r²SCAN predicts that CaRh2Al2 (space group P4/nmm) has a volume of the conventional unit cell (Z = 2) of 180.0 Å³ and a volume per atom of 18.00 Å³.

r²SCAN predicts that Gd2Si2O7 (space group C2/m) has a volume of the conventional unit cell (Z = 2) of 296.1 Å³.

HSE gives ZnPtUO6 (space group No. 149) a volume of the conventional unit cell of 104.4 Å³ and a number of formula units Z of 1.

r²SCAN predicts that LaCu2AlSn (space group No. 129) has a volume of the conventional unit cell of 199.9 Å³, a number of formula units Z of 2 and a volume per atom of 19.99 Å³.

PET-OMat-S (machine-learned potential) predicts that Ga3PSb2 (space group No. 44) has a volume of the conventional unit cell (12 atoms) of 319.8 Å³ and a volume per atom of 26.65 Å³.

GGA-PBEsol predicts that NaMgScI6 (space group No. 149) has a volume of the conventional unit cell (9 atoms) of 324.9 Å³.

LDA gives rock-salt SnTe (space group No. 225) a volume of the conventional unit cell (Z = 4) of 240.2 Å³ and a volume per atom of 30.03 Å³.

r²SCAN gives VCo3Ni2 (space group No. 12) (remark: doubtful) a volume of the conventional unit cell (Z = 2) of 131.9 Å³.

r²SCAN predicts that K2NaFeF6 (space group Fm-3m) has a volume of the conventional unit cell of 569.2 Å³ and a number of atoms in the cell of 40.

PET-OMat-S (machine-learned potential) predicts that Lu4C2SbAs (space group No. 187) has a volume of the conventional unit cell (8 atoms) of 157.5 Å³.

r²SCAN gives Y2PtCu (space group No. 225) a volume of the conventional unit cell of 334.6 Å³ and a number of atoms in the cell of 16.

r²SCAN predicts that alpha-MoGe2 has a volume of the conventional unit cell of 188.5 Å³, a number of atoms in the cell of 12 and a volume per atom of 15.71 Å³.

BEEF-vdW predicts that RbScF2Br2 (space group No. 123) has a volume of the conventional unit cell of 160.2 Å³ and a number of formula units Z of 1.

r²SCAN predicts that TaNbN2 (space group No. 189) has a volume of the conventional unit cell (12 atoms) of 129.8 Å³.

PET-OMat-S (machine-learned potential) gives GeBiSbSe4 (space group No. 119) a volume of the conventional unit cell (14 atoms) of 384.1 Å³.

LDA predicts that MgSe2 (space group R-3m) has a volume of the conventional unit cell (hexagonal axes) of 219.4 Å³ and a number of formula units Z of 3.

r2SCAN+rVV10 gives CaPd3P (space group No. 41) a volume of the conventional unit cell (40 atoms) of 703.2 Å³ and a volume per atom of 17.58 Å³.

r²SCAN gives TcAlGe (space group No. 107) a volume of the conventional unit cell of 84.66 Å³, a number of atoms in the cell of 6 and a volume per atom of 14.11 Å³.

r2SCAN+rVV10 gives rhombohedral Sb2Se3 a volume of the conventional unit cell (hexagonal axes, Z = 3) of 408.6 Å³ and a volume per atom of 27.24 Å³.

optB88-vdW gives SnReS4 (space group No. 10) a volume of the conventional unit cell of 125.2 Å³, a number of atoms in the cell of 6 and a volume per atom of 20.86 Å³.

GGA-PBEsol predicts that wurtzite MgS (space group No. 186) has a volume of the conventional unit cell (Z = 2) of 90.19 Å³ and a volume per atom of 22.55 Å³.

r²SCAN predicts that Ca2Mg3Al (space group No. 166) has a volume of the conventional unit cell (hexagonal axes, Z = 3) of 471.4 Å³ and a volume per atom of 26.19 Å³.

GGA-PBEsol predicts that CoNi2Cu2 (space group No. 107) has a volume of the conventional unit cell of 107.3 Å³, a number of formula units Z of 2 and a volume per atom of 10.73 Å³.

AM05 gives YCoO3 (space group No. 167) a volume of the conventional unit cell (hexagonal axes) of 298.7 Å³ and a number of atoms in the cell of 30.